crystal & symmetry & method & total spin moment [μB per formula unit] \\
\hline
Ba9Hg2Te9 & P4/mmm & r2SCAN+rVV10 & 0.00 \\